Calculations on TbNiSn (Pnma) with r2SCAN yield an elastic constant (C11) of 154 GPa, an elastic constant (C12) of 46.5 GPa, an elastic constant (C13) of 66.2 GPa, an elastic constant (C22) of 157 GPa, an elastic constant (C23) of 96.0 GPa and an elastic constant (C33) of 147 GPa. With MACE-MPA-0 (machine-learned potential), we obtain for CuAuAgIn2 (P3m1) a lowest optical phonon at the zone centre (negative if imaginary) of 44.17 cm⁻¹. Calculations on Au2AgSn (R3m) (on the lattice of Au2CuSn) with HSE12+SOC yield a density of states within about 0.2 eV of the Fermi level of 0.240 states/eV per atom and a mean Fermi velocity of 12.71 10⁵ m/s. Calculations on barium orthotitanate (P21/c) with r2SCAN yield a static permittivity of 14.5. With r2SCAN+rVV10, we obtain for W3MoTe2Se2S4 (P3m1) a field gradient Vzz (Mo) of -9.16 ×10²¹ V/m², a field gradient's asymmetry (Mo) of 0.00, a quadrupole coupling size (Mo) of 4.87 MHz and a highest NQR line (Mo) of 1.46 MHz. With HSE06, we obtain for Li2HgSiSe2Te2 (Fmm2) (strained +1.2% in shear between [010] and [100]) a lowest optical phonon at the zone centre (negative if imaginary) of 25.69 cm⁻¹. With r2SCAN, we obtain for Yb5Sn3 (I4/mcm) a mean Bader basin volume (Yb) of 21.3 Å³ and a mean Bader basin volume (Sn) of 43.0 Å³. With r2SCAN+rVV10, we obtain for a self-localized hole in Ba3Sb2O (Pbam) (remark: no self-trapped carrier was found) a trapping energy of 0.00 eV. Calculations on Cs2AcScSe4 (P2/m) with r2SCAN+rVV10 yield a volume of 33.6 Å³/atom. With r2SCAN, we obtain for Sr2Pt3Ge (R-3m) a width of hyperbolic range of 0.00 eV and a mean interband ε2 from 800 to 2500 nm of 38. With r2SCAN+rVV10, we obtain for SrPbCu4O4 (I-4m2) a hole mass (harmonic mean over directions) of 0.846 m_e. With HSE06, we obtain for ZrMo2Se4Te2 (Cm) (remark: doubtful: it includes the strain energy of another functional's geometry) an energy of formation of -0.72 eV/atom. With r2SCAN+U, we obtain for Lu2Cu(SO4)2(TeO3)2 (P-1) a field gradient Vzz (Lu) of -12.7 ×10²¹ V/m², a field gradient's asymmetry (Lu) of 0.82, a quadrupole coupling size (Lu) of 1072 MHz, a highest NQR line (Lu) of 213 MHz, a field gradient Vzz (Cu) of -18.5 ×10²¹ V/m² and a field gradient's asymmetry (Cu) of 0.15. With HSE06, we obtain for YZnPO (R-3m) a calculated band gap of 2.07 eV. Calculations on Ru3Pt2 (C2/m) with r2SCAN yield a nearest neighbours (Ru–Ru) of 2.63 Å and a nearest neighbours (Ru–Pt) of 2.67 Å. With r2SCAN, we obtain for HfZr2C3 (P3m1) (ε_biax = +1.6% in the (0001) plane) a lowest optical phonon at the zone centre (negative if imaginary) of 85.19 cm⁻¹. Calculations on potassium tetrabromoindate (Pnna) with r2SCAN+rVV10 yield a rms displacement at 298 K (K, a) of 0.174 Å, a rms displacement at 298 K (K, b) of 0.196 Å, a rms displacement at 298 K (K, c) of 0.205 Å, a rms displacement at 298 K (In, a) of 0.158 Å, a rms displacement at 298 K (In, b) of 0.184 Å and a rms displacement at 298 K (In, c) of 0.177 Å. Calculations on Ni2CuIn3 (Cmmm) with MACE-MPA-0 (machine-learned potential) yield a volume of 18.1 Å³/atom. With PBEsol, we obtain for iron trigallide (P42/mnm) a calculated least direct gap of 0.61 eV. Calculations on Mn3Co2 (C2/c) with PBEsol yield an energy of formation of -0.05 eV/atom. Calculations on BaB2O3F2 (P31m) with r2SCAN+rVV10 yield a calculated band gap of 7.99 eV. With r2SCAN, we obtain for migration of the vanadium interstitial in gallium phosphide (net charge 0, unpaired electrons: 5) a migration barrier (in all three dimensions) of 0.91 eV. With r2SCAN, we obtain for Sc11Ga20OsO48 (P1) a shear modulus of 84 GPa and a Young's modulus of 216 GPa. Calculations on Sr6CuRu2O12 (C2/m) with r2SCAN yield a rms displacement along one axis at 298 K (Sr) of 0.084 Å, a rms displacement along one axis at 298 K (Cu) of 0.068 Å, a rms displacement along one axis at 298 K (Ru) of 0.060 Å and a rms displacement along one axis at 298 K (O) of 0.100 Å.